Simulation summary

With DFT (PBEsol), we obtain for Sc3InAl2N6 (C2/m) a cell volume V (24 atoms) of 252.5 Å³.
With PET-OMAD-S (machine-learned potential), we obtain for rhombohedral MgInCu3Ag (R3m, No. 160) a unit cell volume (hexagonal axes) of 274.5 Å³ and a number of atoms in the cell of 18.
Calculations on tetragonal Li7O2BrCl2 (I4/mmm, No. 139) with DFT (r2SCAN) yield a volume of the unit cell of 309.4 Å³ and a number of formula units Z of 2.
Calculations on orthorhombic CoNiGe2 (Pmc2_1, No. 26) with MACE-MPA-0 (machine-learned potential) yield a cell volume V (8 atoms) of 107.8 Å³.
Calculations on hexagonal InP (P6_3/mmc, No. 194) with DFT (LDA) yield a unit-cell volume of 81.40 Å³ and a number of formula units Z of 2.
Calculations on cubic SrPdSi (P2_13, No. 198) with DFT (r2SCAN) yield a unit cell volume (12 atoms) of 277.8 Å³.
With DFT (r2SCAN), we obtain for Hf5Ti2B2 (Pmn21) a unit cell volume of 1223 Å³, a number of atoms in the cell of 72 and a volume per atom of 16.99 Å³.
Calculations on monoclinic VGa3 (C2/m, No. 12) with DFT (r2SCAN) yield a cell volume (Z = 4) of 241.3 Å³.
With DFT (r2SCAN), we obtain for Cs2NaGaF6 (Fm-3m) a unit cell volume of 653.1 Å³ and a number of atoms in the cell of 40.
Calculations on hexagonal KF (P6_3/mmc, No. 194) with PET-MAD-S 1.6 (machine-learned potential) yield a unit cell volume (4 atoms) of 75.11 Å³.
Calculations on monoclinic ZnWO4 (P2/c, No. 13) with DFT (PBE) yield a unit-cell volume of 136.7 Å³ and a number of formula units Z of 2.
With DFT (r2SCAN), we obtain for tetragonal Ta5Nb4V (P4/mmm, No. 123) a cell volume V (Z = 1) of 176.9 Å³.
With r2SCAN+rVV10, we obtain for tetragonal Pd29Se4 (P4mm, No. 99) a unit-cell volume (33 atoms) of 535.9 Å³.
With optB88-vdW, we obtain for half-Heusler LuPtSb (F-43m) a unit-cell volume (Z = 4) of 283.1 Å³.
Calculations on rhombohedral Y3NiHfN5 (R3m, No. 160) with DFT (r2SCAN) yield a unit cell volume (hexagonal axes) of 470.1 Å³, a number of atoms in the cell of 30 and a volume per atom of 15.67 Å³.
With PBE+D3(BJ), we obtain for trigonal SbI3 a unit cell volume (hexagonal axes) of 967.5 Å³, a number of formula units Z of 6 and a volume per atom of 40.31 Å³.
With DFT (r2SCAN), we obtain for hexagonal Li2OsIr4Zn (P-6m2, No. 187) a unit-cell volume (8 atoms) of 110.6 Å³.
Calculations on tetragonal IrPdGe (P4/nmm, No. 129) with DFT (r2SCAN) yield a unit-cell volume (Z = 2) of 94.78 Å³.
With DFT (PBE), we obtain for trigonal LiPbBO3 (P3, No. 143) a unit cell volume (Z = 1) of 96.60 Å³.
Calculations on monoclinic Ca3IrSn3 (C2/m, No. 12) with DFT (r2SCAN) yield a volume of the unit cell (Z = 4) of 748.2 Å³ and a volume per atom of 26.72 Å³.
With PET-OMAD-S (machine-learned potential), we obtain for tetragonal BaS2 (I4/mcm, No. 140) a cell volume (12 atoms) of 319.2 Å³ and a volume per atom of 26.60 Å³.
Calculations on monoclinic ZnWSe4 (P2/c, No. 13) with PET-OMAD-S (machine-learned potential) yield a conventional cell volume (Z = 2) of 262.2 Å³.
Calculations on BaTiAs2O8 (P-3) with DFT (r2SCAN) yield a unit-cell volume (12 atoms) of 172.9 Å³ and a volume per atom of 14.41 Å³.
Calculations on orthorhombic MgCdZn2Te4 (Amm2, No. 38) with DFT (PBEsol) yield a unit cell volume of 518.7 Å³, a number of formula units Z of 2 and a volume per atom of 32.42 Å³.
Calculations on tetragonal BaPbRu2O6 (P4/mmm, No. 123) with DFT (PBE) yield a unit cell volume of 129.4 Å³, a number of atoms in the cell of 10 and a volume per atom of 12.94 Å³.
Calculations on Sr3Pt (P6322) with hybrid DFT (HSE06) yield a cell volume V (8 atoms) of 343.6 Å³.
With DFT (r2SCAN), we obtain for tetragonal Cr2Fe5 (I4/mmm, No. 139) a unit cell volume (Z = 2) of 161.5 Å³.
Calculations on trigonal SrAgO2 (P3_112, No. 151) with DFT (r2SCAN) yield a unit cell volume of 207.2 Å³, a number of atoms in the cell of 12 and a volume per atom of 17.27 Å³.
With DFT (r2SCAN), we obtain for tetragonal SrPtAl2Ge (I4mm, No. 107) a unit cell volume of 201.4 Å³, a number of atoms in the cell of 10 and a volume per atom of 20.14 Å³.
With DFT (r2SCAN), we obtain for tetragonal YNiZnSi2 (I-4m2, No. 119) a volume of the unit cell of 156.6 Å³ and a number of formula units Z of 2.
With MEAM (force field), we obtain for rhombohedral Y3Pd4 (R-3, No. 148) a volume of the unit cell (hexagonal axes) of 851.3 Å³ and a number of atoms in the cell of 42.
Calculations on kesterite CuAgZnSnS4 with hybrid DFT (HSE06) yield a volume of the unit cell of 346.4 Å³ and a number of formula units Z of 2.